LaAu3In4 [P4/mmm] was studied in PBEsol+SOC, where its phonon energy ħω below which 50% of the resistivity ρ(77 K) arises equals 7.0 meV.
Within r²SCAN, L12 PtCu3 is found to have a phonon energy ħω below which 50% of the resistivity ρ(77 K) arises of 14 meV.